First-principles data

[rev-vdW-DF2] monoclinic W3SeS5 (Cm, #8): conventional cell volume = 332.1 Å³, number of atoms in the cell = 18
[BEEF-vdW] LaRhGa4SiGe (P4mm): conventional cell volume (Z = 1) = 154.7 Å³
[MACE-MPA-0 (machine-learned potential)] orthorhombic PtNiSi2 (Pmn2_1, #31): conventional cell volume = 110.4 Å³, number of atoms in the cell = 8
[r2SCAN+U] rhombohedral Cr7O12 (R3c, #161): conventional cell volume (hexagonal axes) = 1134 Å³, number of atoms in the cell = 114